Computed values

Calculations on Cs2YNpS4 (P2/m, #10) with r2SCAN+rVV10 yield a hole effective mass along the b axis of 1.4 m_e, a valence-band hole effective mass at an angle of 7° to a of 8.5 m_e and a hole effective mass m_h* at 7° from the (001) normal of 42 m_e. With HSE, we obtain for tetragonal rutile tin(IV) oxide (temperature: 300) a largest eigenvalue of the κ_l tensor at 300 K (HSE06 + BTE) of 61.21 W m⁻¹ K⁻¹, a direction-averaged LTC in the isotopically pure limit at 300 K (phonon BTE at the HSE06 level) of 49.51 W m⁻¹ K⁻¹, a 4ph share of the total scattering rate of heat-carrying phonons at 300 K (HSE06 phonon BTE) of 3.3 %, a phonon mean free path at which the normalized cumulative κ_L reaches 0.5 (BTE with HSE06, T = 300 K) of 83.6 nm, a 300 K lattice thermal conductivity (LTC) along a from the Peierls–Boltzmann equation using HSE06 of 39.73 W m⁻¹ K⁻¹ and a BTE-calculated LTC along the b axis at 300 K using HSE06 of 39.73 W m⁻¹ K⁻¹. In the lab, SnO2 (P42/mnm) shows a thermal conductivity of 55 W/(m K) (rutile, in the basal plane). With HSE, we obtain for v_Ge in ordered MgSn0.5Ge0.5N2 (Pmn2_1, #31) an ε(1+/0) − E_v of 1.71 eV and an E_c − ε(1+/0) of 1.02 eV. With HSE, we obtain for RbBeVO4 (Pna21) a calculated energy gap of 5.11 eV. Calculations on a dilute O solute in LiTiTa3N5 (Cmcm) with r²SCAN yield an enthalpy of solution of O substituting for N of -4.48 eV, a solution energy of O on the N site at saturation of 0.55 eV and a relaxation volume of O on the N site of 0.5 Å3. Calculations on electrons in NbO(AsO4) (P4/n, #85) with r2SCAN with spin–orbit coupling yield an absolute Seebeck coefficient S(T = 900 K) at doping level N = 1e+18 cm⁻³ of -664 μV/K, an absolute Seebeck coefficient S(T = 900 K) at doping level N = 1e+19 cm⁻³ of -466 μV/K, an absolute Seebeck coefficient S(T = 900 K) at doping level N = 1e+20 cm⁻³ of -271 μV/K and an absolute Seebeck coefficient S(T = 900 K) at doping level N = 1e+21 cm⁻³ of -94 μV/K. Calculations on SnV3Cl8 (R-3m, #166) with HSE yield a calculated energy gap of 3.38 eV. Calculations on the interface of Ca0.5Sr0.5HfO3 with LaIn0.5Sc0.5O3 (substrate: Ca0.5Sr0.5HfO3(001)) with a dielectric-dependent hybrid with spin–orbit coupling (remark: this method failed a lab check: barrier for electrons) yield a ΔE_c (second layer relative to the first layer) of 0.560 eV.